compound, space group, case, method, remark, result
La2Pd2Au3, C2/m, "(010) biaxial strain, ε = +1.5%", PBEsol+DMFT, -, electronic specific-heat coefficient γ 6.489 mJ/(mol K²)
Sr2YAlS5, Cmc21, -, r2SCAN, -, 50 K vibrational entropy 26.1 J/(mol K); 100 K vibrational entropy 86.4 J/(mol K); 200 K vibrational entropy 195.3 J/(mol K); 298 K vibrational entropy 272.7 J/(mol K); 600 K vibrational entropy 422.1 J/(mol K); 1000 K vibrational entropy 534.6 J/(mol K)
Ba6Zn6ZrS14, I4/mcm, -, r2SCAN+rVV10, -, Cv (T = 50 K) 221 J/(mol K); Cv (T = 100 K) 418 J/(mol K); Cv (T = 200 K) 578 J/(mol K); Cv (T = 298 K) 626 J/(mol K); Cv (T = 600 K) 662 J/(mol K); Cv (T = 1000 K) 670 J/(mol K)
Sr4Pd3Ga, Pmm2, -, r2SCAN, -, E_hull 33 meV atom⁻¹; energy of cohesion 3.37 eV atom⁻¹; Fermi-level density of states 0.38 per eV per atom; unrenormalized Sommerfeld coefficient γ_0 7.28 mJ/(mol K²); theoretical density 5.38 g/cm3
Ag2MnV2Se6, C2/m, -, r2SCAN, -, E_hull 37 meV atom⁻¹; energy of cohesion 3.69 eV atom⁻¹; Fermi-level density of states 0.10 per eV per atom; unrenormalized Sommerfeld coefficient γ_0 2.5 mJ/(mol K²); theoretical density 5.48 g/cm3
Co6Ga5Ge, Cmmm, "(010) surface, 6.0 Å film", PBEsol+DMFT, -, electronic specific-heat coefficient γ 41.66 mJ/(mol K²)
CaRhBr6, R-3, -, PBEsol+DMFT, -, electronic specific-heat coefficient γ 23.352 mJ/(mol K²)
Sc3Mn2IrGe3, Amm2, -, r2SCAN, -, E_hull 0.0 meV atom⁻¹; energy of cohesion 4.96 eV atom⁻¹; Fermi-level density of states 0.44 per eV per atom; unrenormalized Sommerfeld coefficient γ_0 9.27 mJ/(mol K²); theoretical density 7.10 g/cm3; formation energy E_f calculated with spin–orbit coupling (SOC) -0.813 eV atom⁻¹
(VO)2P2O7, Pbcn, -, r2SCAN+U, -, 50 K vibrational entropy 8 J/(mol K); 100 K vibrational entropy 38 J/(mol K); 200 K vibrational entropy 117 J/(mol K); 298 K vibrational entropy 190 J/(mol K); 600 K vibrational entropy 361 J/(mol K); 1000 K vibrational entropy 512 J/(mol K)
Cu6In2N, Fm-3m, -, r2SCAN, -, lowest ω_opt(Γ) (< 0 if imaginary) 51.43 cm⁻¹; isotropically averaged linear thermal expansion coefficient (TEC) at room temperature 18.19 ppm/K; heat-capacity-weighted average of the mode Grüneisen parameters at room temperature 2.315; Cp (300 K) 223.56 J/(mol K); entropy at 298.15 K 352.35 J/(mol K)
SrAl2Sn2, P-3m1, -, r2SCAN, -, E_hull 45 meV atom⁻¹; energy of cohesion 3.42 eV atom⁻¹; Fermi-level density of states 0.13 per eV per atom; unrenormalized Sommerfeld coefficient γ_0 1.55 mJ/(mol K²); theoretical density 4.48 g/cm3; formation energy E_f calculated with spin–orbit coupling (SOC) -0.319 eV atom⁻¹
CaLa5Bi6, C2/m, -, r2SCAN+rVV10, -, E_hull 35 meV atom⁻¹; energy of cohesion 4.43 eV atom⁻¹; Fermi-level density of states 0.38 per eV per atom; unrenormalized Sommerfeld coefficient γ_0 10.7 mJ/(mol K²); theoretical density 7.63 g/cm3; formation energy E_f calculated with spin–orbit coupling (SOC) -1.224 eV atom⁻¹
Y4Ni2ZnGa, R-3m, -, PBEsol+DMFT, -, electronic specific-heat coefficient γ 15.856 mJ/(mol K²)
Nb2Co, I4/mcm, -, PBEsol+DMFT at 600 K with a fixed double counting, -, magnetic-ion share of the DMFT DOS at the gap edge where that share is smaller (0 if gapless or if a wide band sets the gap) 0.00 %; electronic heat capacity coefficient by DMFT 7.02 mJ/(mol K²)
Ti2Ta5, I4/mmm, -, r2SCAN, -, E_hull 51 meV atom⁻¹; energy of cohesion 6.98 eV atom⁻¹; Fermi-level density of states 1.30 per eV per atom; unrenormalized Sommerfeld coefficient γ_0 21.49 mJ/(mol K²); theoretical density 13.24 g/cm3; formation energy E_f calculated with spin–orbit coupling (SOC) 0.040 eV atom⁻¹
VRh5In4, P4/mmm, -, r2SCAN, -, E_hull 25 meV atom⁻¹; energy of cohesion 4.62 eV atom⁻¹; Fermi-level density of states 0.54 per eV per atom; unrenormalized Sommerfeld coefficient γ_0 12.7 mJ/(mol K²); theoretical density 10.65 g/cm3
Ti3Ga2, C2/m, -, PBEsol+DMFT, -, electronic specific-heat coefficient γ 18.480 mJ/(mol K²)
MnPtCuGa, F-43m, -, r2SCAN, -, E_hull 54 meV atom⁻¹; energy of cohesion 4.35 eV atom⁻¹; Fermi-level density of states 0.36 per eV per atom; unrenormalized Sommerfeld coefficient γ_0 3.44 mJ/(mol K²); theoretical density 11.38 g/cm3; formation energy E_f calculated with spin–orbit coupling (SOC) -0.426 eV atom⁻¹
YbSe4Br6, P-1, -, r2SCAN+rVV10, -, E_hull 47 meV atom⁻¹; energy of cohesion 2.68 eV atom⁻¹; Fermi-level density of states 0.49 per eV per atom; unrenormalized Sommerfeld coefficient γ_0 12.5 mJ/(mol K²); theoretical density 4.96 g/cm3; formation energy E_f calculated with spin–orbit coupling (SOC) -0.690 eV atom⁻¹
Pd2Au2Zn3, C2/m, -, r2SCAN, -, E_hull 48 meV atom⁻¹; energy of cohesion 3.15 eV atom⁻¹; Fermi-level density of states 0.23 per eV per atom; unrenormalized Sommerfeld coefficient γ_0 3.85 mJ/(mol K²); theoretical density 11.96 g/cm3; formation energy E_f calculated with spin–orbit coupling (SOC) -0.372 eV atom⁻¹
Cu3Al-based alloy with site fractions of 2/18 Ni on the Cu sublattice and 1/6 Pb on the Al sublattice, -, -, r2SCAN, it fails the test of stability, relative volume of formation -5.48 %; heat of formation (ΔH_form) -0.1382 eV/atom; decomposition energy (compound minus competing phases) 0.0755 eV/atom
BaAu9In2, R-3m, -, r2SCAN, -, E_hull 64 meV atom⁻¹; energy of cohesion 3.41 eV atom⁻¹; Fermi-level density of states 0.34 per eV per atom; unrenormalized Sommerfeld coefficient γ_0 9.5 mJ/(mol K²); theoretical density 13.94 g/cm3; formation energy E_f calculated with spin–orbit coupling (SOC) -0.277 eV atom⁻¹
Ca3Rh6As5, Pmmn, -, r2SCAN, -, E_hull 17 meV atom⁻¹; energy of cohesion 4.69 eV atom⁻¹; Fermi-level density of states 0.55 per eV per atom; unrenormalized Sommerfeld coefficient γ_0 18.1 mJ/(mol K²); theoretical density 7.42 g/cm3
K2TlTeS, P21/m, -, r2SCAN+rVV10, -, E_hull 28 meV atom⁻¹; energy of cohesion 2.87 eV atom⁻¹; Fermi-level density of states 0.12 per eV per atom; unrenormalized Sommerfeld coefficient γ_0 1.40 mJ/(mol K²); theoretical density 4.44 g/cm3; formation energy E_f calculated with spin–orbit coupling (SOC) -0.913 eV atom⁻¹